First-principles data

| formula | space group | functional | result |
|---|---|---|---|
| Hf6RuSb2 | P-62m | DFT-r2SCAN | volume of the unit cell 188.8 Å³; number of atoms in the cell 9 |
| Sn2GeSiO8 | C2/m | RPBE | volume of the unit cell 262.1 Å³; number of atoms in the cell 24 |
| CaSb2 | P2_1/m | DFT-PBE | volume of the unit cell 172.7 Å³; number of atoms in the cell 6; volume per atom 28.78 Å³ |
| HfTi5Ga6 | Immm | DFT-PBEsol | volume of the unit cell 373.4 Å³; number of formula units Z 2 |
| InScGe2O7 | C2/m | BEEF-vdW | volume of the unit cell 583.0 Å³; number of formula units Z 4 |
| Cr2Fe2Zr2Si5 | Ibam | DFT-PBE | volume of the unit cell (Z = 4) 598.0 Å³ |
| Y8C5 | C2/m | DFT-r2SCAN | volume of the unit cell 543.7 Å³; number of formula units Z 2; volume per atom 20.91 Å³ |
| Lu2HgS4 | Fd-3m | DFT-PBEsol | volume of the unit cell (Z = 8) 1323 Å³ |
| 2H-SiC | P6_3mc | DFT-PBEsol | volume of the unit cell (Z = 2) 41.58 Å³ |
| orthorhombic PrFeO3 | - | r2SCAN+U | volume of the unit cell 241.8 Å³; number of atoms in the cell 20 |
| LiFeF3 | Cmc2_1 | DFT-r2SCAN | volume of the unit cell 220.8 Å³; number of formula units Z 4 |
| Ag3MnF7 | Cm | DFT-PBEsol | volume of the unit cell (Z = 2) 303.0 Å³; volume per atom 13.77 Å³ |
| Rb6Cu3MnTa2Se4S8 | Fddd | DFT-r2SCAN | volume of the unit cell 5580 Å³; number of atoms in the cell 192; volume per atom 29.06 Å³ |
| SnP | R3m | DFT (LDA) | volume of the unit cell (hexagonal axes, Z = 6) 300.2 Å³ |
| Ta2RuN3 | P-6 | MACE-MPA-0 (machine-learned potential) | volume of the unit cell 65.74 Å³; number of atoms in the cell 6; volume per atom 10.96 Å³ |
| Cr5Si3 | F222 | DFT-r2SCAN | volume of the unit cell (Z = 8) 841.0 Å³ |
| GeBiSb3Te7 | P3m1 | rev-vdW-DF2 | volume of the unit cell 384.5 Å³; number of atoms in the cell 12; volume per atom 32.04 Å³ |
| ReNiP | Pnma | DFT (LDA) | volume of the unit cell (12 atoms) 139.6 Å³ |
| Ir4Ni4Ge3Si5 | Pm | MACE-MPA-0 (machine-learned potential) | volume of the unit cell 223.4 Å³; number of formula units Z 1 |
| LiSr2AgH6 | P4/mmm | DFT-r2SCAN | volume of the unit cell (10 atoms) 118.7 Å³; volume per atom 11.87 Å³ |
| MgCoGaO4 | Imma | DFT-r2SCAN | volume of the unit cell 269.6 Å³; number of formula units Z 4 |
| wurtzite SiGe | - | DFT-PBEsol | volume of the unit cell (4 atoms) 84.75 Å³; volume per atom 21.19 Å³ |
| K2TlPb | I-42m | r2SCAN+rVV10 | volume of the unit cell (Z = 8) 1199 Å³ |
| LaIrSi2 | Cmcm | DFT-r2SCAN | volume of the unit cell (16 atoms) 311.8 Å³; volume per atom 19.48 Å³ |
| TaNbNi8 | P4/m | DFT-r2SCAN | volume of the unit cell 117.4 Å³; number of formula units Z 1 |
| half-Heusler ZrRuSb | - | DFT-PBEsol | volume of the unit cell (12 atoms) 246.6 Å³ |
| T′-La2CuO4 | I4/mmm | DFT-PBEsol | volume of the unit cell (Z = 2) 196.1 Å³ |
| MgMo4Rh5 | P4/mmm | DFT-r2SCAN | volume of the unit cell 145.5 Å³; number of formula units Z 1; volume per atom 14.55 Å³ |
| PdPt3Ge2Si2 | Pm | MACE-MPA-0 (machine-learned potential) | volume of the unit cell 127.1 Å³; number of atoms in the cell 8 |
| orthorhombic LiGaSe2 | - | DFT-PBE | volume of the unit cell 386.6 Å³; number of formula units Z 4 |
| Li2RhIn | F-43m | r2SCAN+rVV10 | volume of the unit cell (Z = 4) 242.9 Å³; volume per atom 15.18 Å³ |
| MgGa2SiN4 | Pmm2 | DFT-r2SCAN | volume of the unit cell 88.44 Å³; number of formula units Z 1 |